DFT results

HSE run on gallium(III) nitride, Sn substituting for Ga complexed with F substituting for N finished: metastable (3+/2+) thermodynamic transition level above the valence band edge = 1.34 eV, metastable (3+/2+) thermodynamic transition level below the conduction band edge = 1.86 eV, metastable (2+/+) thermodynamic transition level above the valence band edge = 1.15 eV, metastable (2+/+) thermodynamic transition level below the conduction band edge = 2.05 eV
GGA-PBEsol run on RbCsAu₄P₂ (space group I4̄m2) finished: electron effective mass = 0.15 m_e